DFT results

When SrMgH<sub>4</sub> in P4/mmm is calculated with AM05, the conventional cell volume is 74.73 Å³ and the number of atoms in the cell is 6.
When M'-type YTaO<sub>4</sub> is calculated with r²SCAN, the volume of the unit cell is 147.7 Å³, the number of formula units Z is 2 and the volume per atom is 12.31 Å³.
When K4Na3LiS2Se2 in Fmm2 is calculated with LDA, the volume of the unit cell is 1171 Å³ and the number of formula units Z is 4.
We ran PBE0 on CsCl-type YMg and found that its unit cell volume is 55.52 Å³ and its number of atoms in the cell is 2.